First-principles data

Formula & Symmetry & Case & lab value & Theory & Remark & Result \\
\hline
CrMo$_2$O$_8$Tl & Pnma & - & - & r2SCAN+U & without LO-TO splitting & top zone-centre optical mode 981 1/cm \\
amorphous Ti88Bi12 oxide & - & - & - & r2SCAN+rVV10 & a learned potential made the glass; this method failed its lab check; its conductivities tend to be low & κ$_{AF}$(600 K) 1.30 W/m-K \\
CoNiZr$_6$ & I4/mmm & - & - & r²SCAN & - & mean atoms-in-molecules (AIM) basin volume for Zr 19.5 Å³; mean atoms-in-molecules (AIM) basin volume for Co 19.5 Å³; mean atoms-in-molecules (AIM) basin volume for Ni 19.5 Å³ \\
InPd$_4$Sc & C2/m & - & - & r²SCAN & - & imaginary part of the interband dielectric function at 3 eV 13; imaginary part of the interband dielectric function at 5 eV 6.4 \\
FH$_3$MgRb$_2$ & Immm & - & - & r2SCAN + spin-orbit coupling & - & spin splitting of the valence band 0.00 meV; coefficient α of the SOC-induced valence-band spin splitting 0.00 eV Å; spin splitting of the conduction band 0.00 meV; k-linear conduction-band spin-splitting coefficient 0.00 eV Å \\
CoGa$_7$Ni$_2$(111) slab & I4/mmm & without spin polarization & - & r²SCAN & - & E$_{surf}$ 1.1 J m⁻² \\
Ga$_3$GeRh$_4$Y$_2$ & P$\bar{4}$m2 & - & - & r²SCAN & - & intensity reflection coefficient at 450 nm 52 %; intensity reflection coefficient at 550 nm 54 %; intensity reflection coefficient at 633 nm 54 %; intensity reflection coefficient at 650 nm 55 % \\
CuLaO$_2$ & P6$_3$/mmc & - & - & GW (G0W0 from r2SCAN) & - & Z factor at the valence band edge 0.68; CBM quasiparticle weight Z 0.80 \\
Ba$_2$Hf$_7$O$_{16}$ & R$\bar{3}$ & - & - & r²SCAN & - & vibrational frequency with the highest IR intensity 295 1/cm; IR intensity of the most intense mode 6579 km/mol; total integrated IR intensity 25617 km/mol; highest polar LO phonon frequency 709 1/cm \\
Cs$_4$Cu$_4$SeTe$_3$ & Cm & - & - & GW (G0W0 from PBEsol) & - & theoretical bandgap 2.4 eV \\
CuGeLa$_3$S$_7$ & P6$_3$ & evaluated at temperature T = 300 K & - & r²SCAN & - & lattice contribution to the thermal conductivity along a within one grain of size 100 nm 1.3 W/m-K; lattice thermal conductivity κ$_L$ of an individual 100 nm crystallite along the b axis 1.3 W/m-K; intragranular κ$_{lat}$ along the c axis (grain size 100 nm) 2.0 W/m-K \\
GeVO4 & Cmmm & - & - & r2SCAN+U & - & Ge root mean square displacement (1D RMSD) at 0 K 0.033 Å; V root mean square displacement (1D RMSD) at 0 K 0.036 Å; O root mean square displacement (1D RMSD) at 0 K 0.050 Å \\
B$_2$InN$_4$Sc & P4/mmm & - & - & PET-MAD-S 1.6 (machine-learned potential) & - & elastic modulus C$_{44}$ 134.2 GPa; polycrystalline Poisson's ratio ν (Hill average) 0.248; longitudinal sound velocity v$_l$ (polycrystalline) 8.574 km s⁻¹; polycrystalline shear wave velocity 4.960 km s⁻¹; θ$_D$^el 768.9 K \\
Ag$_2$InS$_4$Sc & I$\bar{4}$ & - & - & r²SCAN & - & electron DOS mass m$_{de}$ 0.41 m0; electron effective density of states (Nc) at 300 K 6.5e+18 cm^-3; spacing of the two lowest CBs 0.77 eV; effective mass of holes 3.2 m0; density-of-states mass m$_d$* for holes 6.7 m0; effective density of states in the valence band at 300 K 4.3e+20 cm^-3 \\
KMgSb & P63/mmc & - & - & r2SCAN+rVV10 & - & crystal density 3.03 g/cm^3; ΔE vs. competing phases 128 meV per atom; E$_{coh}$ 2.46 eV per atom \\
Bi$_4$O$_3$STe$_2$ & C222 & - & - & PBEsol & - & density of states N(E) averaged over approximately E$_F$ ± 0.4 eV 0.145 states/eV per atom \\
HgI$_2$(001)/BaSnO$_3$(100) stack & - & - & - & r2SCAN+rVV10 & - & separation work 0.332 J m⁻²; minimum distance across the interface d$_{min}$ 2.41 Å; interfacial dipole shift 1.34 eV \\
Be$_2$CoSi & I$\bar{4}$m2 & - & - & r²SCAN & - & crystal density 4.71 g/cm^3; ΔE vs. competing phases 20 meV per atom; E$_{coh}$ 4.49 eV per atom; total DOS at the Fermi energy 0.27 per eV per atom \\
Cu$_{16}$Rh$_4$Ta$_3$Ti & P$\bar{4}$3m & - & - & PET-OMat-S (machine-learned potential) & - & mean atomic volume 13 Å^3/atom \\
O$_9$Sr$_3$Te$_2$ & P6$_3$/mmc & - & - & r²SCAN & - & in-plane electron effective mass m*$_{ab}$ 0.44 m0; electron effective mass along c 0.50 m0 \\
niobium(IV) oxide (NbO$_2$) & Pna2$_1$ & - & NbO2 (I41/a): formation enthalpy -194 kcal/mol (298 K) & r²SCAN & - & E$_{form}$ -2.8 eV per atom \\
Pb$_3$S$_{12}$Sn$_3$Y$_2$ & Pmc2$_1$ & - & - & r2SCAN shifted to the HSE06 gap & - & theoretical absorption edge offset above E$_g$ 0.53 eV; energy at which direct absorption first reaches 10 per micrometre 2.74 eV; direct-transition absorption coefficient α(589 nm) 2.6 per μm; ideal solar cell efficiency for a 0.5 μm thick absorber with direct absorption only 18.9 % \\
RhNb3(PO4)6 & R3 & holes & - & HSE06 + spin-orbit coupling & The holes are so heavy that they may hop rather than move in bands, which the calculation assumes & thermoelectric power (TEP) at 900 K with doping of 1e+18 per cubic centimetre 802 uV/K; thermoelectric power (TEP) at 900 K with doping of 1e+19 per cubic centimetre 604 uV/K; thermoelectric power (TEP) at 900 K with doping of 1e+20 per cubic centimetre 406 uV/K \\
BaGa$_2$Pd$_2$Sr & P$\bar{3}$m1 & - & - & r²SCAN & - & per-atom electron population of the occupied Ga(4p) states 2.4; normalized first moment of the occupied Ga 4p projected density of states about E$_F$ -2.10 eV \\
rhombohedral lanthanum aluminium oxide & - & Hf at the Al position neighboring an O-site vacancy (Hf$_\text{Al}$–V$_\text{O}$) & - & HSE06 & - & total magnetisation (charge state +3) 0 μ_B; total magnetisation (charge state +2) 1 μ_B; total magnetisation (charge state +1) 0 μ_B \\
AsBaCu & I4$_1$md & - & - & r2SCAN+rVV10 shifted to the HSE06 gap & - & theoretical absorption edge offset above E$_g$ 0.06 eV; energy at which direct absorption first reaches 10 per micrometre 1.76 eV; direct-transition absorption coefficient α(589 nm) 29 per μm; ideal solar cell efficiency for a 0.5 μm thick absorber with direct absorption only 21.6 % \\
Dy$_2$K$_3$O$_6$Tb & C2/m & - & - & r²SCAN & - & mean atoms-in-molecules (AIM) charge on K 0.81 e; mean atoms-in-molecules (AIM) charge on Tb 2.11 e; mean atoms-in-molecules (AIM) charge on Dy 2.11 e; mean atoms-in-molecules (AIM) charge on O -1.46 e \\
In$_7$O$_{24}$PdY$_8$ & P$\bar{1}$ & - & - & r2SCANh & - & theoretical bandgap 2.2 eV \\
KO$_8$S$_2$V & R$\bar{3}$ & evaluated at temperature T = 600 K & - & r2SCAN+U & - & a-axis lattice thermal conductivity 1.8 W/m-K; b-axis lattice thermal conductivity 1.8 W/m-K; c-axis lattice thermal conductivity 0.71 W/m-K \\
CrS$_6$V$_2$ & C2/m & - & - & vdW-DF2 & doubtful & density of states N(E) averaged over approximately E$_F$ ± 0.2 eV 0.471 states/eV per atom \\
BaSrMgSi2O7 & P21 & at 600 K & - & r²SCAN & - & lattice contribution to the thermal conductivity along a within one grain of size 100 nm 1.0 W/m-K; lattice thermal conductivity κ$_L$ of an individual 100 nm crystallite along the b axis 1.7 W/m-K; intragranular κ$_{lat}$ along the c axis (grain size 100 nm) 1.8 W/m-K \\
PtNi2Co3 & P4/mmm & - & - & EAM (force field) & - & minimum optical phonon frequency ω$_{min}$ at the Γ point (imaginary modes negative) 79.33 1/cm \\